* MgAg2SnSe4 (P-42m), +3% uniaxial strain along [001]: HSE atomic volume 27.8 Å3/atom
* orthorhombic Pd2Pt8Al (#71): r²SCAN principal EFG component Vzz at the Al site -0.26 ×10²¹ V/m², EFG asymmetry parameter η at the Al site 0.35
* CaNbSi2O7 (C2), neutral F interstitial, 33-atom cell, from the pure elements: SevenNet-l3i5 (machine-learned potential) energy of formation -3.09 eV
* double perovskite Eu2NiMnO6: HSE largest unsigned sphere-projected magnetic moment among europium sites 5.91 Bohr magnetons, largest unsigned sphere-projected magnetic moment among manganese sites 2.71 Bohr magnetons, largest unsigned sphere-projected magnetic moment among nickel sites 1.67 Bohr magnetons
* Rh2AgSn2, slab cut parallel to the (100) plane, thickness ≈ 11 Å, indices referred to the ordered cell: r²SCAN work function Φ 4.47 eV
* tetragonal BaWO4(001) contacted by fcc Au(100): r2SCAN+rVV10 with HSE06 band edges (remark: this method failed a lab check: a barrier's change between two metals on one substrate) n-type Schottky barrier 2.54 eV, p-type Schottky barrier 3.67 eV
* CsNa2RhCl6 (R-3): GGA-PBEsol lowest optical-branch frequency at the BZ center (negative for an imaginary mode) 38.59 cm⁻¹, mean high-frequency relative permittivity 2.813, polarization-averaged long-wavelength refractive index 1.677, extraordinary minus ordinary refractive index -0.092
* LaCu2/Ge(111): r2SCAN with HSE06 band edges (remark: this method failed its lab check) n-type Schottky barrier 0.37 eV, p-type Schottky barrier 0.28 eV